Calculations on Rh<sub>3</sub>Sn<sub>4</sub> [R-3m] with HSEsol yield a near-Fermi-level density of states (DOS, window half-width ≈ 0.2 eV) of 0.606 states/eV per atom.
With r2SCAN with HSE06's shift, we obtain for SiC<sub>0.176</sub> glass (2.364 g/cm3) (remark: a learned potential made the glass; this method failed a lab check: refractive index) a refractive index at 633 nm of 3.972.
Calculations on Hf<sub>2</sub>NiGe [P2<sub>1</sub>/m] with r2SCAN yield a L* (CIELAB colour) of 73, an a* coordinate in CIELAB color space of 5, a CIELAB b* of 7 and a chroma (C*<sub>ab</sub>) of 8.
Calculations on Ag<sub>3</sub>SbBr<sub>2</sub>F<sub>6</sub> [C2/m] with r2SCAN shifted to the HSE06 gap yield a n (λ = 589 nm, E at 42° to a) of 1.76, a RI at 589 nm (along b) of 1.81 and a principal index of refraction at λ = 589 nm with vibration direction 44° from c of 1.86.
With r2SCAN with HSE06 band edges, we obtain for a nitrogen-on-gallium antisite defect (NGa) in GaAlN<sub>2</sub> [I-42d] (remark: further charges may be stable) an emission linewidth at 300 K for hole capture by the 0 charge state of 0.64 eV.
With r2SCAN, we obtain for Ti3RhCo5Ir3 [P2/m] a Debye temperature Θ<sub>D</sub> from the average sound velocity of 480.7 K.
Calculations on YSc2MgPd4 [R-3m] with r2SCAN yield an Im ε<sub>inter</sub> at ħω = 3 eV of 5.7 and an Im ε<sub>inter</sub> at ħω = 5 eV of 11.
Calculations on Y<sub>3</sub>Ir<sub>2</sub>Pd [P4/mmm] with r2SCAN yield a plasma frequency of 4.77 eV, a root-mean-square Fermi velocity of 6.86 ×10⁵ m/s, a λ × ρ<sub>0</sub> of 16.3 ×10⁻¹⁶ Ω m², a lowest plasma frequency ω<sub>p</sub> of 4.28 eV, a largest principal value of ω<sub>p</sub> of 5.63 eV and a resistivity–mean free path product along the best axis of 13.6 ×10⁻¹⁶ Ω m².